DFT results

formula; case; functional; remark; segregation energy (from the interior of Si) [eV]
interfacial Sb_Si in the rough model of SiO2 on Si(001); 0.84 × 10¹⁴ atoms per square centimeter; r2SCAN; "an idealized interface; this method failed its lab check"; -0.13